Simulation summary

Cs₂RuF₂Br₄ (I4/mmm) was studied in DFT-r2SCAN, where its volume of the unit cell (Z = 2) equals 589.5 Å³.
SrTlClBr₂ (P2₁/m) was studied in DFT-r2SCAN, where its unit cell volume (10 atoms) equals 350.1 Å³ and its volume per atom equals 35.01 Å³.
BaAl2SnO6 (P4/mmm) was studied in MACE-MPA-0 (machine-learned potential), where its cell volume (10 atoms) equals 113.4 Å³ and its volume per atom equals 11.34 Å³.
Al (R-3m) was studied in DFT-PBEsol, where its cell volume V (hexagonal axes, 9 atoms) equals 146.6 Å³ and its volume per atom equals 16.29 Å³.
Within CHGNet 0.3.0 (machine-learned potential), brizziite (NaSbO₃) is found to have a unit cell volume (hexagonal axes) of 407.1 Å³ and a number of formula units Z of 6.
ordered Cd₀.₅Hg₀.₅ZrS₃ (R32) was studied in PET-OMAD-S (machine-learned potential), where its unit cell volume (hexagonal axes, 30 atoms) equals 658.8 Å³.
Tl₃PbI₅ (P2₁2₁2₁) was studied in r²SCAN+rVV10, where its unit-cell volume equals 1382 Å³ and its number of formula units Z equals 4.
Within DFT-PBE, SrCaSn2O6 (I-42m) is found to have a unit cell volume of 266.5 Å³, a number of atoms in the cell of 20 and a volume per atom of 13.33 Å³.